Calculated properties

La3Cu3Bi4 [I-43d], interstitial H by DD-RSH-CAM => E(+/0) - E$_{VBM}$ 0.30 eV, E$_{CBM}$ - E(+/0) 0.00 eV
tetragonal ZrZn$_{7}$ [P4/mmm] by DFT-r2SCAN => ⟨V$_{Bader}$⟩(Zr) 15.2 Å³, ⟨V$_{Bader}$⟩(Zn) 15.2 Å³
rhombohedral K$_{2}$Na$_{2}$HgAs$_{2}$ [R-3m] by DFT (LDA) => harmonic average of the effective mass of holes over crystal directions 1.036 m_e
monoclinic FrBi$_{5}$S$_{8}$ [C2/m] by r2SCAN+rVV10 => energy above the convex hull 22 meV per atom, crystallographic density D$_{x}$ 6.28 g/cm³, formation energy per atom including spin-orbit coupling -0.457 eV atom⁻¹
SmMn6Sn6 [P6/mmm] by DFT-r2SCAN (remark: 4f levels left out) => theoretical energy gap 0.0 eV
rock-salt ScS [Fm-3m], +3.6% uniaxial strain along [110], other dimensions held by HSEsol => lowest ω$_{opt}$(Γ) (< 0 if imaginary) 304.2 cm-1
orthorhombic Ba$_{2}$SrO$_{3}$ [Immm], uniaxial strain ∥ [010]: -3% by DFT-PBEsol => E$_{strain}$ 7.299 meV per atom, uniaxial stress (tension positive) -4.205 GPa
melt-quenched amorphous GeS (atomic ratio Ge:S = 46:54) by r2SCAN+rVV10 (remark: a learned potential made the glass) => average BEC of Ge 2.18 e, average BEC of S -1.86 e
RbAlTe2 [C2/c], on the lattice of CsAlTe2 by DFT-PBEsol (remark: without LO-TO splitting) => maximum zone-center phonon frequency (no LO-TO splitting) 350 cm-1
melt-quenched amorphous B$_{26.9}$Al$_{9.8}$Ba$_{4.1}$O$_{59.2}$ by r2SCAN with HSE06's shift (remark: a learned potential made the glass) => theoretical optical band gap E$_{g}$ from the Tauc plot 6.927 eV, refractive index n at λ = 633 nm 1.561
monoclinic Na$_{2}$UHfN$_{4}$ [P2/m] by r2SCAN shifted to the HSE06 gap => long-wavelength refractive index 2.54, high-frequency relative permittivity 6.45, n at 589 nm 2.75, birefringence Δn at long wavelengths 0.591, birefringence at 589 nm 0.734, direct absorption edge (α = 1 μm⁻¹) 2.45 eV
orthorhombic CsSrGaS$_{3}$ [Cmcm] by r2SCAN+rVV10 => energy above the convex hull 82 meV per atom, E$_{coh}$ per atom 4.10 eV atom⁻¹, crystallographic density D$_{x}$ 3.56 g/cm³
yttrium chromite (001) (Pnma) with a copper niobium sulfide (110) (P-43m) overlayer by r2SCAN+rVV10 => shortest interfacial contact distance 1.90 Å
trigonal RbNaPuF$_{6}$ [P-31c] by DFT-r2SCAN => ΔH$_{f}$ -3.5 eV atom⁻¹
Pnma CaMnO3(010) on Fm-3m PrN(100) by r2SCAN+rVV10 => interface separation energy 4.39 J m-2, shortest interfacial contact distance 1.98 Å, interfacial dipole energy 3.13 eV
orthorhombic CaIr$_{2}$In$_{5}$ [Immm] by DFT-r2SCAN => shortest Ir–In bond length 2.62 Å, shortest Ca–Ir bond length 3.51 Å
orthorhombic KPdHfF$_{7}$ [Pnna] by r2SCAN shifted to the HSE06 gap => refractive index along the a axis at 589 nm 1.62, refractive index at 589 nm for light polarized along b 1.55, refractive index for 589 nm light polarised parallel to the c-axis 1.56
Ba2Zn2Al [C2/m] by DFT-PBEsol => ΔH$_{f}$ -0.2 eV atom⁻¹
AuNiSn [P-62m], +1.6% biaxial strain in the (11-20) plane by DFT-r2SCAN => V/N 17 Å³ per atom
cubic CaZrRhAl [F-43m] by DFT-r2SCAN => harmonic average of the effective mass of holes over crystal directions 0.588 m_e
monoclinic Rb$_{3}$TbSc$_{2}$Se$_{6}$ [C2/m] by r2SCAN+rVV10 => V$_{zz}$(Sc) 0.24 ×10²¹ V/m², η of the EFG at Sc 0.26, abs(C$_{Q}$) for Sc 1.28 MHz, highest Sc NQR frequency 0.273 MHz
tungsten (100) (Pm-3n)/aluminum nitride (10-10) (P6$_{3}$mc) interface by r2SCAN+rVV10 with HSE06 band edges (remark: this method failed a lab check: a barrier's change between two metals on one substrate) => n-type SBH 2.51 eV, p-type SBH 3.13 eV
monoclinic Cd$_{2}$Zn$_{2}$Se$_{3}$Te [Pm] by Stillinger-Weber (force field) (remark: without LO-TO splitting) => maximum zone-center phonon frequency (no LO-TO splitting) 307 cm-1
orthorhombic Zr$_{2}$TiPt$_{4}$Si$_{4}$ [Immm] by DFT-PBEsol => V/N 16 Å³ per atom